First-principles data

orthorhombic TaV2PN in Cmcm, no. 63 by r²SCAN → cell volume (20 atoms) 237.8 Å³, volume per atom 11.89 Å³
cubic perovskite TlMnF3 by r²SCAN → cell volume 75.65 Å³, number of atoms in the cell 5
orthorhombic HoMnB4 in Pbam, no. 55 by PBE → cell volume 227.5 Å³, number of atoms in the cell 24, volume per atom 9.480 Å³
Li3Mg5GeSb3 in R3m by r²SCAN → cell volume (hexagonal axes, 36 atoms) 848.5 Å³
rhombohedral MgZnO2 in R-3m, no. 166 by MACE-MPA-0 (machine-learned potential) → cell volume (hexagonal axes) 118.8 Å³, number of formula units Z 3
RbLiSe in P4/nmm by PBEsol → cell volume 155.5 Å³, number of formula units Z 2
NbNiCuAl in F-43m by SCAN → cell volume (Z = 4) 214.8 Å³, volume per atom 13.43 Å³
hexagonal LuTe in P-6m2, no. 187 by optB88-vdW → cell volume 55.59 Å³, number of formula units Z 1
orthorhombic TiW in Cmmm, no. 65 by r²SCAN → cell volume 64.02 Å³, number of formula units Z 2
Ti5IrGa2 in I4/mmm by HSE06 → cell volume 246.1 Å³, number of formula units Z 2
MnScN2 in P4/nmm by r²SCAN → cell volume (Z = 2) 82.80 Å³
tetragonal Zr3Ta14Mn13 in P4/mmm, no. 123 by r²SCAN → cell volume 454.5 Å³, number of atoms in the cell 30